formula  space group  system  theory  electrons' conductivity mass on HSE06's bands [mₑ]
Zn4GeO6  P3, no. 143  carriers: electrons  a thermal average over PBEsol's bands (fitted to HSE06's)  0.314